Computed values

crystal	method	remark	result
a-Te-Si-Se-In (29 at.% Si, 19 at.% Se and 14 at.% In, balance Te)	r²SCAN+rVV10	a learned potential made the glass	harmonic heat capacity at 500 K 0.276 J g⁻¹ K⁻¹; harmonic heat capacity at 600 K 0.278 J g⁻¹ K⁻¹
amorphous Si70Ca30 oxide	r²SCAN+rVV10	a learned potential made the glass	harmonic heat capacity at 500 K 0.930 J g⁻¹ K⁻¹; harmonic heat capacity at 600 K 0.982 J g⁻¹ K⁻¹
a-IGTO (Sn:Ga:In = 43:36:21)	r²SCAN+rVV10	a learned potential made the glass	harmonic heat capacity at 100 K 0.169 J g⁻¹ K⁻¹; harmonic heat capacity at 150 K 0.251 J g⁻¹ K⁻¹; harmonic heat capacity at 200 K 0.316 J g⁻¹ K⁻¹; harmonic heat capacity at 250 K 0.365 J g⁻¹ K⁻¹; harmonic heat capacity at room temperature 0.401 J g⁻¹ K⁻¹; harmonic heat capacity at 400 K 0.447 J g⁻¹ K⁻¹
amorphous tin zinc gallium zirconium oxide (Sn0.45Zn0.21Ga0.2Zr0.14O1.69)	r²SCAN+rVV10	a learned potential made the glass	harmonic heat capacity at 500 K 0.497 J g⁻¹ K⁻¹; harmonic heat capacity at 600 K 0.513 J g⁻¹ K⁻¹
amorphous In84Sn6Ga5Zn5 oxide	r²SCAN+rVV10	a learned potential made the glass	harmonic heat capacity at 100 K 0.168 J g⁻¹ K⁻¹; harmonic heat capacity at 150 K 0.243 J g⁻¹ K⁻¹; harmonic heat capacity at 200 K 0.300 J g⁻¹ K⁻¹; harmonic heat capacity at 250 K 0.340 J g⁻¹ K⁻¹; harmonic heat capacity at room temperature 0.369 J g⁻¹ K⁻¹; harmonic heat capacity at 400 K 0.404 J g⁻¹ K⁻¹
a-HfSiZrON (27.7 at.% Hf, 7.3 at.% Si, 3.5 at.% Zr, 30.8 at.% O and 30.8 at.% N)	r²SCAN+rVV10	a learned potential made the glass	harmonic heat capacity at 500 K 0.339 J g⁻¹ K⁻¹; harmonic heat capacity at 600 K 0.353 J g⁻¹ K⁻¹
amorphous silicon boron zirconium oxide (Si0.6B0.32Zr0.08O1.84)	r²SCAN+rVV10	a learned potential made the glass	harmonic heat capacity at 500 K 0.949 J g⁻¹ K⁻¹; harmonic heat capacity at 600 K 1.02 J g⁻¹ K⁻¹
a-S-As-Ag (31 at.% As and 11 at.% Ag, balance S)	r²SCAN+rVV10	a learned potential made the glass	harmonic heat capacity at 500 K 0.449 J g⁻¹ K⁻¹; harmonic heat capacity at 600 K 0.454 J g⁻¹ K⁻¹
a-SnGe5SbTe3	r²SCAN+rVV10	a learned potential made the glass	harmonic heat capacity at 100 K 0.189 J g⁻¹ K⁻¹; harmonic heat capacity at 150 K 0.219 J g⁻¹ K⁻¹; harmonic heat capacity at 200 K 0.232 J g⁻¹ K⁻¹; harmonic heat capacity at 250 K 0.239 J g⁻¹ K⁻¹; harmonic heat capacity at room temperature 0.243 J g⁻¹ K⁻¹; harmonic heat capacity at 400 K 0.247 J g⁻¹ K⁻¹
amorphous Si55K30P15 oxide	r²SCAN+rVV10	a learned potential made the glass	harmonic heat capacity at 100 K 0.326 J g⁻¹ K⁻¹; harmonic heat capacity at 150 K 0.460 J g⁻¹ K⁻¹; harmonic heat capacity at 200 K 0.567 J g⁻¹ K⁻¹; harmonic heat capacity at 250 K 0.655 J g⁻¹ K⁻¹; harmonic heat capacity at room temperature 0.729 J g⁻¹ K⁻¹; harmonic heat capacity at 400 K 0.840 J g⁻¹ K⁻¹
a-AlSiHfON (20 at.% Al, 11.5 at.% Si, 9.4 at.% Hf, 33.7 at.% O and 25.4 at.% N)	r²SCAN+rVV10	a learned potential made the glass	harmonic heat capacity at 500 K 0.602 J g⁻¹ K⁻¹; harmonic heat capacity at 600 K 0.635 J g⁻¹ K⁻¹
amorphous Ta48Hf26Al15Nb11 oxide	r²SCAN+rVV10	a learned potential made the glass	harmonic heat capacity at 500 K 0.384 J g⁻¹ K⁻¹; harmonic heat capacity at 600 K 0.399 J g⁻¹ K⁻¹